Ga2GeTe (space group I-42d) by vdW-DF-C09 => conventional cell volume 434.0 Å³, number of atoms in the cell 16
LiAsF6 (space group R-3) by PBEsol => conventional cell volume (hexagonal axes) 286.9 Å³, number of atoms in the cell 24, volume per atom 11.96 Å³
chromium aluminum carbide CrAl4C4 (space group P6_3/mmc) by r²SCAN => conventional cell volume (18 atoms) 202.0 Å³
ordered Mg0.4Cd0.6Te (space group R3m) by r²SCAN => conventional cell volume (hexagonal axes) 1040 Å³, number of atoms in the cell 30
bct Sn (space group I4/mmm) by SevenNet-0 (machine-learned potential) => conventional cell volume 55.88 Å³, number of atoms in the cell 2
iron oxide Fe4O5 (space group Cmcm) by PBEsol (remark: not the ground state) => conventional cell volume 333.3 Å³, number of atoms in the cell 36
Si2N2O (space group Cmc21) by MACE-MPA-0 (machine-learned potential) => conventional cell volume (20 atoms) 243.9 Å³
Hf-Ga-Sn compound Hf5GaSn3 (space group P6_3/mcm) by PET-OMat-S (machine-learned potential) => conventional cell volume 376.9 Å³, number of formula units Z 2
Ir-Rh-Zn compound IrRh2Zn (space group I-4m2) by HISS => conventional cell volume (Z = 2) 107.7 Å³, volume per atom 13.46 Å³
zinc bromide ZnBr2 (space group R-3m) by r2SCAN+D3(BJ) => conventional cell volume (hexagonal axes) 224.5 Å³, number of atoms in the cell 9, volume per atom 24.94 Å³
Ni3Ir2PtCu9 (space group Cm) by PBEsol => conventional cell volume (30 atoms) 360.0 Å³
S6SbSc3 (space group C2/m) by r²SCAN => conventional cell volume (20 atoms) 455.8 Å³
SbSe2Tl (space group R-3m) by PET-OMat-S (machine-learned potential) => conventional cell volume (hexagonal axes, Z = 3) 352.2 Å³, volume per atom 29.35 Å³
SbScSeTe2 (space group R3m) by LDA => conventional cell volume (hexagonal axes, 15 atoms) 412.0 Å³
silver tin selenide Ag3SnSe4 (space group I-42m) by r2SCAN+rVV10 => conventional cell volume (Z = 2) 427.2 Å³
copper zinc sulfide CuZnS2 (space group Pmc2_1) by PBE => conventional cell volume (8 atoms) 152.0 Å³
yttrium iridium oxide Y3IrO7 (space group P2_1/m) by r²SCAN => conventional cell volume 280.3 Å³, number of formula units Z 2, volume per atom 12.74 Å³
I2O6Sr (space group C2/c) by PBE => conventional cell volume 643.7 Å³, number of atoms in the cell 36
HgSeTe2Zn2 (space group I-4m2) by Stillinger-Weber (force field) => conventional cell volume (12 atoms) 335.9 Å³
Ta-Mo-Ga compound TaMoGa (space group I4mm) by PET-OMat-S (machine-learned potential) => conventional cell volume 98.74 Å³, number of atoms in the cell 6
Cu4Eu2GeSi3 (space group P4mm) by PBE+U => conventional cell volume 174.7 Å³, number of atoms in the cell 10, volume per atom 17.47 Å³
Cl4H4NW (space group C2) by r2SCAN+rVV10 => conventional cell volume (40 atoms) 628.0 Å³, volume per atom 15.70 Å³
LaO6SbSrZn (space group P-1) by r²SCAN => conventional cell volume 256.4 Å³, number of atoms in the cell 20, volume per atom 12.82 Å³
Gd-Fe-Ni compound GdFeNi4 (space group Cmmm) by r²SCAN => conventional cell volume (12 atoms) 165.0 Å³, volume per atom 13.75 Å³
Ag2AsAuSe4 (space group I-4) by r2SCAN+rVV10 => conventional cell volume 407.7 Å³, number of formula units Z 2
orthorhombic ZnSiN2 (space group Pna21) by PET-OMat-S (machine-learned potential) => conventional cell volume 169.2 Å³, number of formula units Z 4
ruthenium carbide RuC (space group Immm) by PBEsol => conventional cell volume (Z = 4) 82.38 Å³, volume per atom 10.30 Å³
Zr5Al3C2 (space group P63/mmc) by r²SCAN => conventional cell volume 362.6 Å³, number of formula units Z 2
thallium protactinium selenide Tl3PaSe4 (space group Cmmm) by r2SCAN+rVV10 => conventional cell volume 493.3 Å³, number of formula units Z 2
Ca-Ag-Al compound Ca3Ag2Al7 (space group R-3m) by r²SCAN => conventional cell volume (hexagonal axes) 726.5 Å³, number of atoms in the cell 36, volume per atom 20.18 Å³
Sc-Ag compound ScAg2 (space group I4/mmm) by r²SCAN => conventional cell volume (6 atoms) 111.3 Å³, volume per atom 18.55 Å³
Al3NiPdPtZr3 (space group P-62c) by r²SCAN => conventional cell volume (18 atoms) 307.5 Å³, volume per atom 17.08 Å³